Ag2NbVS4 [P-6m2] | DFT-r2SCAN | (ρλ)_max (worst transport axis): 297 ×10⁻¹⁶ Ω m²
calcium gold tin germanide Ca2Au4SnGe3 [P-4m2, No. 115] | DFT-r2SCAN | (ρλ)_max (worst transport axis): 16.7 ×10⁻¹⁶ Ω m²
lanthanum zirconium germanide LaZrGe3 [P6_3/mmc, No. 194] | DFT-r2SCAN | (ρλ)_max (worst transport axis): 32.3 ×10⁻¹⁶ Ω m²
BaCaSn3 [P42/mmc] | DFT-r2SCAN | (ρλ)_max (worst transport axis): 37.7 ×10⁻¹⁶ Ω m²
Ba2MgSbO6 [R-3m, No. 166] | DFT-r2SCAN | (ρλ)_max (worst transport axis): 117 ×10⁻¹⁶ Ω m² | spin polarization P of the electric current: -100 %
MgFe2Rh4Al intermetallic [P4/mmm, No. 123] | DFT-r2SCAN | (ρλ)_max (worst transport axis): 30.4 ×10⁻¹⁶ Ω m² | spin polarization P of the electric current: 98 %
Sr2LaAl2O7 [I4/mmm] | DFT-r2SCAN | (ρλ)_max (worst transport axis): 89.4 ×10⁻¹⁶ Ω m² | spin polarization P of the electric current: -99 %
Sr2CuAu6Sn [C2/m] | DFT-r2SCAN | (ρλ)_max (worst transport axis): 41.8 ×10⁻¹⁶ Ω m²
scandium hafnium zirconium nitride Sc2HfZrN4 [P2/m, No. 10] | DFT-r2SCAN | (ρλ)_max (worst transport axis): 11.7 ×10⁻¹⁶ Ω m²
FeCuAl2 [P4/mmm] | DFT-r2SCAN | (ρλ)_max (worst transport axis): 36.9 ×10⁻¹⁶ Ω m²
LaInGe2 [P4/mmm] | DFT-r2SCAN | (ρλ)_max (worst transport axis): 11.6 ×10⁻¹⁶ Ω m²
Y4SnCSb [Cmcm, No. 63] | DFT-r2SCAN | (ρλ)_max (worst transport axis): 31.1 ×10⁻¹⁶ Ω m²